Compound  Symmetry  Theory  Optical relative permittivity at the r²SCAN level
Na2Ti6O13  C2/m  r²SCAN, on the structure from r²SCANh  4.77